DFT results

When SrAsH (space group R3m, rhombohedral) is calculated with r2SCAN, the unit cell volume (hexagonal axes) is 201.2 Å³ and the number of formula units Z is 3.
When CaMgAgAuCd (space group C222₁, orthorhombic) is calculated with WC, the cell volume (20 atoms) is 441.3 Å³ and the volume per atom is 22.07 Å³.
We ran PBEsol on NbRhPtPd (space group I4̄m2, tetragonal) and found that its cell volume V (8 atoms) is 119.0 Å³.
When Ba4Mn2TaSbO11F (space group I41md) is calculated with r2SCAN, the unit-cell volume (Z = 4) is 1100 Å³ and the volume per atom is 13.75 Å³.
When rocksalt rubidium iodide is calculated with PBE, the unit-cell volume (Z = 4) is 420.5 Å³.
We ran PBE on Ti₂RuNiSi₂ (space group P2₁/m, monoclinic) and found that its unit cell volume is 167.2 Å³ and its number of atoms in the cell is 12.
When Mn5Ir (space group Cmmm) is calculated with r2SCAN, the cell volume V is 169.9 Å³ and the number of formula units Z is 2.
When MgCdHg₂Te₄ (space group Cm, monoclinic) is calculated with MACE-MPA-0 (machine-learned potential), the unit cell volume is 582.4 Å³ and the number of formula units Z is 2.
When Ti₄AsN₂S (space group P6̄m2, hexagonal) is calculated with optB88-vdW, the volume of the unit cell (8 atoms) is 100.9 Å³.
We ran PBE on Ti₂NiB₂ (space group Cmcm, orthorhombic) and found that its cell volume V is 422.0 Å³ and its number of formula units Z is 8.
We ran PBE on Ti₃Cr₇Si₆ (space group P6̄2m, hexagonal) and found that its conventional cell volume is 207.4 Å³ and its number of formula units Z is 1.
When cubic caesium lead fluoride (space group Pm3̄m, cubic) is calculated with PET-MAD-S 1.6+D3(BJ) (machine-learned potential), the conventional cell volume is 111.5 Å³, the number of formula units Z is 1 and the volume per atom is 22.29 Å³.